Calculated properties

* cubic perovskite KBiO3 (space group Pm-3m): r2SCAN total magnetic moment 0.00 μB per formula unit
* ZnHf6N4 (space group Cmcm): r2SCAN magnetic moment 0.00 μB/formula unit
* RhPdSi2 (space group P21/c): r2SCAN net magnetisation 0.00 μB per formula unit
* Sc3Te2S2 (space group R-3m): r2SCAN+rVV10 total spin moment per formula unit 0.00 μB
* chromium aluminum carbide MAX phase: PBE+D3 (remark: in its own antiferromagnetic order) total magnetic moment per formula unit 0.00 μB
* Mg3Sc4Rh (space group P4/mmm): BEEF-vdW (remark: doubtful) total spin moment 0.00 μB/formula unit
* Zr4BeC4 (space group P3m1): r2SCAN total spin moment 0.00 μB per formula unit
* Cu2CdSnO4 (space group C2): LDA+U (remark: another spin order may be lower) magnetic moment per formula unit 0.99 μB
* Be35MoO36 (space group P3m1): r2SCAN total spin moment per formula unit 0.00 μB
* Fe2Co5Pt3 (space group P3m1): LDA (remark: another spin order may be lower) net moment per formula unit 13.49 μB
* Ti2AgHg (space group P4/nmm): r2SCAN total spin moment 0.00 μB/formula unit
* Hf2AuB3 (space group Cmcm): r2SCAN total spin moment 0.00 μB/formula unit
* boron oxyfluoride (space group Cmc21): r2SCAN+rVV10 magnetic moment per formula unit 0.00 μB
* Ca2In2N (space group R-3m): r2SCAN+rVV10 magnetic moment 0.00 μB per formula unit
* Cr6Fe11C5 (space group C2/m): PBE (remark: another spin order may be lower) net magnetic moment 2.16 μB/formula unit
* GaRe2Se5 (space group P-1): r2SCAN+rVV10 net magnetisation 0.00 μB per formula unit
* Ni3Fe (space group Pmmn): PBE total spin moment 4.70 μB/formula unit
* Ru3ZnP2 (space group P-4m2): r2SCAN net moment 0.00 μB/formula unit
* Cd3MnS2Se2 (space group R-3m): PBEsol (remark: another spin order may be lower) magnetic moment 4.85 μB/formula unit
* chalcopyrite zinc silicon arsenide: r2SCAN magnetic moment 0.00 μB/formula unit
* tantalum oxynitride (space group Pmn21): r2SCAN magnetic moment 0.00 μB per formula unit
* Tl2MoF5 (space group C2/c): r2SCAN+U magnetic moment per formula unit 0.00 μB
* VMnCoSi (space group F-43m): r2SCAN net moment 1.0 μB/formula unit
* TaVPd10 (space group C2/m): PBEsol (remark: another spin order may be lower) total spin moment 1.06 μB per formula unit
* MgFePt6 (space group P4/mmm): r2SCAN net magnetic moment 4.73 μB/formula unit
* Ba3Sr9Bi4I4Br8 (space group C2/m): HSE06 net magnetisation 0.00 μB per formula unit
* Cs2RbAg3Sb2 (space group R-3m): r2SCAN total magnetic moment 0.00 μB/formula unit
* LiFeO2 (space group Fd-3m): r2SCAN+U total magnetic moment per formula unit 5.0 μB
* Sc3V2F15 (space group Amm2): r2SCAN+U magnetic moment per formula unit 0.00 μB
* AlCrVO7 (space group P-1): r2SCAN net magnetic moment 0.00 μB per formula unit
* U2Ni3Al (space group P63/mmc): HSE06 (remark: another spin order may be lower) total spin moment 3.98 μB per formula unit
* Hg3PI3 (space group Pm): r2SCAN+rVV10 net magnetic moment 0.00 μB/formula unit